hybrid DFT (HSE06) predicts that a Ge vacancy (V_Ge) in Ga2GeSe (I-42d) (remark: further charges may be stable) has a (0/2+) charge transition level above the VBM of 0.29 eV, a (0/2+) charge transition level below the CBM of 0.91 eV, a (2−/0) charge transition level above the VBM of 0.73 eV and a (2−/0) charge transition level below the CBM of 0.47 eV.